Simulation summary

formula; symmetry; functional; result
Pt8CoMo2; C2/m; DFT-r2SCAN; "partial DOS of Mo 4d states at EF per eV and Mo atom 1.15; partial DOS of Co 3d states at EF per eV and Co atom 0.69; partial DOS of Pt 5d states at EF per eV and Pt atom 0.68"
NbFe3; P63/mmc; DFT-r2SCAN; "partial DOS of Nb 4d states at EF per eV and Nb atom 1.38; partial DOS of Fe 3d states at EF per eV and Fe atom 0.74"
ordered Hf0.5Ti0.5W2; F-43m; DFT-r2SCAN; "partial DOS of Hf 5d states at EF per eV and Hf atom 0.22; partial DOS of Ti 3d states at EF per eV and Ti atom 0.35; partial DOS of W 5d states at EF per eV and W atom 0.33"
IrRhNiCo; R3m; DFT-r2SCAN; "partial DOS of Co 3d states at EF per eV and Co atom 0.67; partial DOS of Ni 3d states at EF per eV and Ni atom 0.82; partial DOS of Rh 4d states at EF per eV and Rh atom 0.95; partial DOS of Ir 5d states at EF per eV and Ir atom 0.68"
Al4GaPd3Ca2; P-4m2; DFT-r2SCAN; "partial DOS of Ca 3d states at EF per eV and Ca atom 0.46; partial DOS of Pd 4d states at EF per eV and Pd atom 0.20; partial DOS of Ga 4s states at EF per eV and Ga atom 0.035; partial DOS of Ga 4p states at EF per eV and Ga atom 0.28; partial DOS of Al 3p states at EF per eV and Al atom 0.55"
Sr2IrPdGa4; Amm2; DFT-r2SCAN; "partial DOS of Sr 4d states at EF per eV and Sr atom 0.40; partial DOS of Ir 5d states at EF per eV and Ir atom 0.56; partial DOS of Pd 4d states at EF per eV and Pd atom 0.16; partial DOS of Ga 4s states at EF per eV and Ga atom 0.052; partial DOS of Ga 4p states at EF per eV and Ga atom 0.44"
CuRhY2; Amm2; DFT-r2SCAN; "partial DOS of Y 4d states at EF per eV and Y atom 0.90; partial DOS of Rh 4d states at EF per eV and Rh atom 0.28; partial DOS of Cu 3d states at EF per eV and Cu atom 0.077"
PdCoBaSb2; P4/nmm; DFT-r2SCAN; "partial DOS of Ba 5d states at EF per eV and Ba atom 0.32; partial DOS of Co 3d states at EF per eV and Co atom 0.57; partial DOS of Pd 4d states at EF per eV and Pd atom 0.26; partial DOS of Sb 5s states at EF per eV and Sb atom 0.040; partial DOS of Sb 5p states at EF per eV and Sb atom 0.40"
Te3Se; Im-3m; r²SCAN+rVV10; "partial DOS of Te 5s states at EF per eV and Te atom 0.029; partial DOS of Te 5p states at EF per eV and Te atom 0.50; partial DOS of Se 4p states at EF per eV and Se atom 0.46"
Ni3Sb2; Ibam; DFT-r2SCAN; "partial DOS of Ni 3d states at EF per eV and Ni atom 0.41; partial DOS of Sb 5s states at EF per eV and Sb atom 0.055; partial DOS of Sb 5p states at EF per eV and Sb atom 0.28"
Pt5SiAs; P4/mmm; DFT-r2SCAN; "partial DOS of Pt 5d states at EF per eV and Pt atom 0.48; partial DOS of Si 3p states at EF per eV and Si atom 0.051; partial DOS of As 4s states at EF per eV and As atom 0.12; partial DOS of As 4p states at EF per eV and As atom 0.66"
Cu5Sc4Ca; P4/mmm; DFT-r2SCAN; "partial DOS of Ca 3d states at EF per eV and Ca atom 0.52; partial DOS of Sc 3d states at EF per eV and Sc atom 0.76; partial DOS of Cu 3d states at EF per eV and Cu atom 0.087"
Bi5Au3Sb; P31m; r²SCAN+rVV10; "partial DOS of Au 5d states at EF per eV and Au atom 0.098; partial DOS of Bi 6s states at EF per eV and Bi atom 0.030; partial DOS of Bi 6p states at EF per eV and Bi atom 0.58; partial DOS of Sb 5s states at EF per eV and Sb atom 0.039; partial DOS of Sb 5p states at EF per eV and Sb atom 0.57"
SrRuRhP2; I-4m2; DFT-r2SCAN; "partial DOS of Sr 4d states at EF per eV and Sr atom 0.34; partial DOS of Ru 4d states at EF per eV and Ru atom 0.34; partial DOS of Rh 4d states at EF per eV and Rh atom 0.21; partial DOS of P 3p states at EF per eV and P atom 0.21"
PdNiBaSb2; I-4m2; DFT-r2SCAN; "partial DOS of Ba 5d states at EF per eV and Ba atom 0.40; partial DOS of Ni 3d states at EF per eV and Ni atom 0.71; partial DOS of Pd 4d states at EF per eV and Pd atom 0.25; partial DOS of Sb 5s states at EF per eV and Sb atom 0.038; partial DOS of Sb 5p states at EF per eV and Sb atom 0.37"
ZrNi2Si2; I4/mmm; DFT-r2SCAN; "partial DOS of Zr 4d states at EF per eV and Zr atom 0.78; partial DOS of Ni 3d states at EF per eV and Ni atom 0.60; partial DOS of Si 3p states at EF per eV and Si atom 0.19"
La3NiZn; C2/m; DFT-r2SCAN; "partial DOS of La 5d states at EF per eV and La atom 0.87; partial DOS of La 4f states at EF per eV and La atom 0.10; partial DOS of Ni 3d states at EF per eV and Ni atom 0.34; partial DOS of Zn 3d states at EF per eV and Zn atom 0.012"
AlFe2B2; P4/mbm; DFT-r2SCAN; "partial DOS of Fe 3d states at EF per eV and Fe atom 0.14; partial DOS of Al 3p states at EF per eV and Al atom 0.051; partial DOS of B 2p states at EF per eV and B atom 0.075"
Pt5Mn; P-62m; DFT-r2SCAN; "partial DOS of Mn 3d states at EF per eV and Mn atom 0.32; partial DOS of Pt 5d states at EF per eV and Pt atom 1.47"
AuAgTiHf; P4mm; DFT-r2SCAN; "partial DOS of Hf 5d states at EF per eV and Hf atom 0.55; partial DOS of Ti 3d states at EF per eV and Ti atom 0.89; partial DOS of Ag 4d states at EF per eV and Ag atom 0.035; partial DOS of Au 5d states at EF per eV and Au atom 0.045"
PtNi2Se4; Fd-3m; DFT-r2SCAN; "partial DOS of Ni 3d states at EF per eV and Ni atom 0.55; partial DOS of Pt 5d states at EF per eV and Pt atom 0.45; partial DOS of Se 4p states at EF per eV and Se atom 0.38"
AlRu3Ge2; P4/mmm; DFT-r2SCAN; "partial DOS of Ru 4d states at EF per eV and Ru atom 0.35; partial DOS of Al 3p states at EF per eV and Al atom 0.10; partial DOS of Ge 4s states at EF per eV and Ge atom 0.038; partial DOS of Ge 4p states at EF per eV and Ge atom 0.090"
Zr6Ru5Ir; Immm; DFT-r2SCAN; "partial DOS of Zr 4d states at EF per eV and Zr atom 0.30; partial DOS of Ru 4d states at EF per eV and Ru atom 0.41; partial DOS of Ir 5d states at EF per eV and Ir atom 0.51"
IrRhPuGe2; I-4m2; DFT-r2SCAN; "partial DOS of Pu 6d states at EF per eV and Pu atom 0.38; partial DOS of Pu 5f states at EF per eV and Pu atom 1.23; partial DOS of Rh 4d states at EF per eV and Rh atom 0.25; partial DOS of Ir 5d states at EF per eV and Ir atom 0.25; partial DOS of Ge 4s states at EF per eV and Ge atom 0.021; partial DOS of Ge 4p states at EF per eV and Ge atom 0.16"
PuPaNa2Se4; P2/m; r²SCAN+rVV10; "partial DOS of Pa 6d states at EF per eV and Pa atom 0.36; partial DOS of Pa 5f states at EF per eV and Pa atom 1.18; partial DOS of Pu 6d states at EF per eV and Pu atom 0.18; partial DOS of Pu 5f states at EF per eV and Pu atom 1.30; partial DOS of Se 4p states at EF per eV and Se atom 0.036"
InAuAg2; I4/mmm; DFT-r2SCAN; "partial DOS of Ag 4d states at EF per eV and Ag atom 0.044; partial DOS of Au 5d states at EF per eV and Au atom 0.059; partial DOS of In 5s states at EF per eV and In atom 0.11; partial DOS of In 5p states at EF per eV and In atom 0.42"
Au6Ag5Sb; Immm; DFT-r2SCAN; "partial DOS of Ag 4d states at EF per eV and Ag atom 0.044; partial DOS of Au 5d states at EF per eV and Au atom 0.075; partial DOS of Sb 5s states at EF per eV and Sb atom 0.050; partial DOS of Sb 5p states at EF per eV and Sb atom 0.61"
PtNi; P-6m2; DFT-r2SCAN; "partial DOS of Ni 3d states at EF per eV and Ni atom 1.41; partial DOS of Pt 5d states at EF per eV and Pt atom 0.64"
Zn2ZrMg; P4/mmm; DFT-r2SCAN; "partial DOS of Zr 4d states at EF per eV and Zr atom 1.04; partial DOS of Zn 3d states at EF per eV and Zn atom 0.012"
PtMo; Pmma; DFT-r2SCAN; "partial DOS of Mo 4d states at EF per eV and Mo atom 0.84; partial DOS of Pt 5d states at EF per eV and Pt atom 0.45"
Ba2LaCu6; P6/mmm; DFT-r2SCAN; "partial DOS of Ba 5d states at EF per eV and Ba atom 0.85; partial DOS of La 5d states at EF per eV and La atom 1.31; partial DOS of La 4f states at EF per eV and La atom 0.12; partial DOS of Cu 3d states at EF per eV and Cu atom 0.067"
WNbTa; Fmm2; DFT-r2SCAN; "partial DOS of Ta 5d states at EF per eV and Ta atom 0.92; partial DOS of Nb 4d states at EF per eV and Nb atom 0.86; partial DOS of W 5d states at EF per eV and W atom 0.61"